Computed values

A15 PdTi3 by DFT-r2SCAN (remark: the magnetic order is undecided) -> net magnetic moment per formula unit 0.51 μB
SbCl2F in Pnma by HSE06+D3 -> magnetic moment 0.00 μB per formula unit
KNa3GeNb2TeO12 in C2/m by DFT-PBEsol -> net moment 0.00 μB per formula unit
Y2Hf2N3 in R-3m by DFT-r2SCAN -> total spin moment 0.00 μB per formula unit
FeSr3N3 in P6_3/m by DFT-PBEsol -> magnetic moment per formula unit 0.00 μB
Sn4Se3S in R3m by DFT-HSE06 -> total magnetic moment 0.00 μB/formula unit
Fe2SiO4(PO4) in Pmma by r²SCAN+U -> total magnetic moment 9.0 μB per formula unit
Pb7Ge2Te10 in R-3m by DFT-r2SCAN -> net magnetic moment 0.00 μB/formula unit
HfVSi in P4/nmm by DFT-r2SCAN -> magnetic moment per formula unit 0.00 μB
Al2Ir2FeMnSc2 in P-4m2 by DFT-PBEsol (remark: another spin order may be lower) -> magnetic moment 2.97 μB/formula unit
TaLi2SbO6 in P2/c by DFT-r2SCAN -> magnetic moment per formula unit 0.00 μB
HgTb4S2 in R-3m by DFT-r2SCAN (remark: 4f moments left out; the magnetic order is undecided) -> magnetic moment 0.62 μB/formula unit
VMoS2Se2 in P3m1 by LDA (VWN) -> magnetic moment 0.21 μB/formula unit
Rb2NiP2 in Cmcm by DFT-PBE -> magnetic moment 0.00 μB per formula unit
Cu3Cr in Fm-3m by DFT (LDA) (remark: not the ground state) -> magnetic moment per formula unit 3.24 μB
In2NiS4 thiospinel by DFT-PBEsol (remark: not the ground state) -> net moment 1.41 μB/formula unit